MnRu2As (P4/mmm), spins up-up-down by HSE06 → magnetization M 0.30 μB per atom
SrB5O7F3 (No. 36) by r2SCAN → static dielectric constant 4.8
ilmenite silver bismuthate, conduction-band electrons by HSE06 + spin-orbit coupling → S (600 K, doping 1e+18 cm⁻³) -54 uV/K, S (600 K, doping 1e+19 cm⁻³) -55 uV/K, S (600 K, doping 1e+20 cm⁻³) -53 uV/K
Cu4O(AsO4)2 (P-1) by r2SCAN → distance to the convex hull 14 meV per atom, E_coh per atom 4.15 eV per atom, density ρ 5.01 g/cm^3
MgZnInBr5 (No. 15) by r²SCAN+rVV10 → avg. Bader charge (Mg) 1.72 e, avg. Bader charge (Zn) 1.04 e, avg. Bader charge (In) 0.77 e, avg. Bader charge (Br) -0.70 e
DyCoSi2 (No. 63) by r2SCAN → lightness (L*) 69, a* (CIELAB colour) 1, colour coordinate b* 0.00, C* 1
Te2SeSO8 (Cm), +0.5% uniaxial strain along [010] by PBEsol (remark: doubtful) → directional harmonic mean hole mass ⟨1/mh*⟩⁻¹ 2.737 mₑ
Hf8Rh2O (No. 12) by r2SCAN → Re εr at 633 nm wavelength 0.34, dielectric loss factor ε″ at 633 nm wavelength 22